At the r2SCAN+rVV10 level, C$_{24}$H$_{32}$FeN$_{8}$O$_{4}$ (P$\bar{1}$, #2) shows a bulk over shear modulus of 2.94, a longitudinal sound speed of 4.58 km/s, a transverse sound speed of 2.22 km/s, a mean sound speed of 2.49 km/s, a Debye temperature of 351 K and a minimum lattice thermal conductivity of 1.1 W/(m K).
At the r2SCAN meta-GGA level, MgBe2Se3 (Cc) shows a band gap's slope at 300 K of -0.39 meV/K, a band gap's zero point shift of -143 meV, a band gap's shift at 300 K of -212 meV, a band gap's change from 0 to 300 K of -69 meV and a mean electronic permittivity of 5.20.